formula & space group & system & theory & result & expt. \\
\hline
Ti₃Ta₂NbC₆ & C2/m, #12 & - & DFT (r2SCAN) & E_hull 8 meV per atom; cohesive energy Ec 7.72 eV/atom; Fermi-level density of states 0.29 per eV per atom; unenhanced Sommerfeld coefficient γ 8.2 mJ/(mol K²); ρ 8.70 g cm⁻³; DFT+SOC formation energy -0.876 eV/atom & - \\
GaAlO2 & R-3m & - & DFT (r2SCAN) & E_hull 97 meV per atom; cohesive energy Ec 5.44 eV/atom; Fermi-level density of states 0.01 per eV per atom; unenhanced Sommerfeld coefficient γ 0.08 mJ/(mol K²); ρ 5.19 g cm⁻³ & - \\
ScZrRuIn & P4mm, #99 & - & PBEsol+DMFT & γel 0.996 mJ/(mol K²) & - \\
Te & Cmmm & - & r2SCAN+rVV10 & E_hull 127 meV per atom; cohesive energy Ec 2.38 eV/atom; Fermi-level density of states 0.49 per eV per atom; unenhanced Sommerfeld coefficient γ 1.15 mJ/(mol K²); ρ 6.17 g cm⁻³; DFT+SOC formation energy 0.120 eV/atom & Te (P3121): cohesive energy = 47.6 kcal/mol; Te (amorphous): formation enthalpy = 2.7 kcal/mol (298 K); Te (hexagonal-rhombohedral, metallic, P3121): density = 6.24 g/cm³ \\
RbTmO₂ & R3̄m, #166 & - & DFT (r2SCAN) & vibrational entropy S_vib at T = 50 K 11.2 J/(mol K); vibrational entropy S_vib at T = 100 K 35.2 J/(mol K); vibrational entropy S_vib at T = 200 K 78.0 J/(mol K); vibrational entropy S_vib at T = 298 K 110.4 J/(mol K); vibrational entropy S_vib at T = 600 K 174.8 J/(mol K); vibrational entropy S_vib at T = 1000 K 224.4 J/(mol K) & - \\
RuCoAl & Cmcm & +1.6% biaxial strain in the (001) plane & PBEsol+DMFT & γel 51.48 mJ/(mol K²) & - \\
TmAsS & Pnma & - & DFT (r2SCAN) & vibrational entropy S_vib at T = 50 K 9.3 J/(mol K); vibrational entropy S_vib at T = 100 K 32.7 J/(mol K); vibrational entropy S_vib at T = 200 K 72.0 J/(mol K); vibrational entropy S_vib at T = 298 K 99.0 J/(mol K); vibrational entropy S_vib at T = 600 K 149.4 J/(mol K); vibrational entropy S_vib at T = 1000 K 187.2 J/(mol K) & - \\
TiPtGa & P63/mmc & (11-20) surface, 4.4 Å film & PBEsol+DMFT & γel 6.996 mJ/(mol K²) & - \\
Sr2Cu(HSeO3)2(SeO3)2 & P-1 & - & DFT (r2SCAN) & isochoric molar heat capacity at 50 K 90 J/(mol K); isochoric molar heat capacity at 100 K 195 J/(mol K); isochoric molar heat capacity at 200 K 311 J/(mol K); isochoric molar heat capacity at 298 K 378 J/(mol K); isochoric molar heat capacity at 600 K 462 J/(mol K); isochoric molar heat capacity at 1000 K 491 J/(mol K) & - \\
α-Ti & P6₃/mmc, #194 & - & PBEsol+DMFT & γel 2.621 mJ/(mol K²) & Sommerfeld coefficient = 3.3 mJ/(mol K²) (low temperature) \\
LiUTiS₄ & Imma, #74 & - & DFT (r2SCAN) & E_hull 35 meV per atom; cohesive energy Ec 5.05 eV/atom; Fermi-level density of states 0.47 per eV per atom; unenhanced Sommerfeld coefficient γ 7.77 mJ/(mol K²); ρ 4.56 g cm⁻³; DFT+SOC formation energy -1.691 eV/atom & - \\
MgZrPtAu & F4̄3m, #216 & - & DFT (r2SCAN) & E_hull 84 meV per atom; cohesive energy Ec 4.95 eV/atom; Fermi-level density of states 0.52 per eV per atom; unenhanced Sommerfeld coefficient γ 4.92 mJ/(mol K²); ρ 11.7 g cm⁻³; DFT+SOC formation energy -0.824 eV/atom & - \\
RbCrUO₆(OH)·H₂O & P2₁/c, #14 & - & DFT (r2SCAN) & isochoric molar heat capacity at 50 K 67 J/(mol K); isochoric molar heat capacity at 100 K 127 J/(mol K); isochoric molar heat capacity at 200 K 196 J/(mol K); isochoric molar heat capacity at 298 K 237 J/(mol K); isochoric molar heat capacity at 600 K 290 J/(mol K); isochoric molar heat capacity at 1000 K 314 J/(mol K) & - \\
Sc₂CoAu & P4/mmm, #123 & - & DFT (r2SCAN) & E_hull 40 meV per atom; cohesive energy Ec 4.61 eV/atom; Fermi-level density of states 0.47 per eV per atom; unenhanced Sommerfeld coefficient γ 4.40 mJ/(mol K²); ρ 8.05 g cm⁻³; DFT+SOC formation energy -0.589 eV/atom & - \\
Fe₃Co₄ & R3̄m, #166 & - & DFT (r2SCAN) & E_hull 21 meV per atom; cohesive energy Ec 4.87 eV/atom; Fermi-level density of states 0.46 per eV per atom; unenhanced Sommerfeld coefficient γ 7.56 mJ/(mol K²); ρ 8.44 g cm⁻³ & - \\
MgAg₉Ga₂ & P4/mmm, #123 & - & DFT (r2SCAN) & E_hull 25 meV per atom; cohesive energy Ec 2.80 eV/atom; Fermi-level density of states 0.28 per eV per atom; unenhanced Sommerfeld coefficient γ 7.8 mJ/(mol K²); ρ 9.18 g cm⁻³ & - \\